Calculated properties

According to r²SCAN, HfMnNi6 (P4/mmm) has a colour parameter L* of 82, a redness (a*) of -2, a CIE b* of 2 and a C* value in CIELAB color space of 3. According to r²SCAN, Ir4As4Te3Se (R3) has an ε_s of 21.1. According to r²SCAN with spin–orbit coupling, electrons in Ba2SnTe2S2 (P21/m) (remark: The undoped crystal's own electrons and holes change the coefficient by 10 μV/K or more up to 10¹⁸ per cm³ at 900 K, and the second set's often at heavier doping and lower temperature too. Those values hang on the gap, and on giving electrons and holes the same relaxation time. r2SCAN usually makes a gap too narrow. HSE06 gives these bands a gap of 1.30 eV) has a maximum power factor divided by relaxation time at 300 K with a Seebeck coefficient magnitude of at least 100 μV/K of 5.0 ×10¹⁰ W/(m K² s), a maximum power factor divided by relaxation time at 600 K with a Seebeck coefficient magnitude of at least 100 μV/K of 17 ×10¹⁰ W/(m K² s) and a maximum power factor divided by relaxation time at 900 K with a Seebeck coefficient magnitude of at least 100 μV/K of 37 ×10¹⁰ W/(m K² s). According to r²SCAN, Fe2VS4 (P-1) has a volume of 16.6 A^3/atom. At the r²SCAN+rVV10 level, R-3m PtTe(0001) on P43212 ZnP2(001) shows a shortest film–substrate distance of 2.65 Å and a dipole potential step across the interface of 0.342 eV. At the r²SCAN+rVV10 level, amorphous GeSe (remark: a learned potential made the glass) shows a Born effective charge averaged over Ge atoms of 2.01 e and a Born effective charge averaged over Se atoms of -2.01 e. At the WC level, Ca4PBiCl2 (P2/m) shows a conduction-band effective mass of 0.28 m_e. At the HSE06 level, NdSc3O8 (Cm) shows a calculated energy gap of 4.87 eV.